Computed values

Task: estimate the r2SCAN+U result for KNpSnBr₆ (#163).
Answer: magnetic moment 4.00 μB per formula unit

Task: estimate the r2SCAN+D4 result for PCl₂F (#62).
Answer: magnetic moment 0.00 μB per formula unit

Task: estimate the r²SCAN result for beta-CeZnPO.
Answer: magnetic moment per formula unit 0.00 μB

Q: What does r2SCAN+rVV10 give for titanium(IV) oxyhydroxide (TiO(OH)₂) (#38)?
A: The magnetic moment is 0.00 μB/formula unit.

Task: estimate the r2SCAN+rVV10 result for Y₇Cu₃Te₁₂ (#1).
Answer: magnetic moment 0.00 μB/formula unit

Task: estimate the r²SCAN result for In₆WO₁₂ (#148).
Answer: magnetic moment per formula unit 0.00 μB

Q: What does r²SCAN give for NbNiB (Cmcm)?
A: The magnetic moment per formula unit is 0.00 μB.

Q: What does r²SCAN give for AgAl₃As₂Te₂ (#115)?
A: The magnetic moment is 0.00 μB/formula unit.